DFT results

We ran r²SCAN on AgAuZn6 in R-3, no. 148 and found that its formation energy from the elements is -0.07 eV atom⁻¹.
When HfTaV2Ge2 in P4mm, no. 99 is calculated with r²SCAN, the formation energy from the elements is -0.57 eV atom⁻¹.
When PbHfF6 in Cmme is calculated with r²SCAN, the formation energy from the elements is -3.57 eV atom⁻¹.
When Pt6Sn5 in C2/c, no. 15 is calculated with r²SCAN, the formation energy from the elements is -0.51 eV atom⁻¹.
We ran r²SCAN on ZrTiIr in Imma, no. 74 and found that its formation energy from the elements is -0.86 eV atom⁻¹.
When BaEuZnTe3 in Cmcm, no. 63 is calculated with r2SCAN+rVV10, the formation energy from the elements is -1.51 eV atom⁻¹.
When KNa2TlF6 in R3 is calculated with r²SCAN, the formation energy from the elements is -2.62 eV atom⁻¹.
When CsRbAg6Se4 in Cm is calculated with r²SCAN, the formation energy from the elements is -0.53 eV atom⁻¹.
When a random solid solution of YMgZn (Zn fraction 0.5) in Pm-3m, no. 221 is calculated with r²SCAN, the formation energy from the elements is -0.23 eV atom⁻¹.
When TiAgIn2 in P4/mmm is calculated with r²SCAN, the formation energy from the elements is -0.16 eV atom⁻¹.
When MgHfZr in I4mm, no. 107 is calculated with r²SCAN, the formation energy from the elements is 0.01 eV atom⁻¹.
We ran rVV10 on GeCrTe3 in R-3 and found that its formation energy from the elements is -0.11 eV atom⁻¹.
We ran r2SCAN+rVV10 on Ba2CuAu3Sb4 in P-4m2, no. 115 and found that its formation energy from the elements is -0.62 eV atom⁻¹.
We ran r2SCAN+SOC on Nb3C2 in P-3m1, no. 164 and found that its formation energy from the elements is -0.62 eV atom⁻¹.
We ran GGA-PBEsol on BaMo2O4 in Cmcm, no. 63 and found that its formation energy from the elements is -1.94 eV atom⁻¹.
When MgSc5Se6 in C2/m is calculated with GGA-PBEsol, the formation energy from the elements is -1.58 eV atom⁻¹.